Calculated properties

[HSE] Mo2TiSi3 [Amm2]: cell volume (12 atoms) = 168.7 Å³
[MACE-MPA-0 (machine-learned potential)] BaYLiSe3 [Cmcm, #63]: conventional cell volume (Z = 4) = 649.7 Å³, volume per atom = 27.07 Å³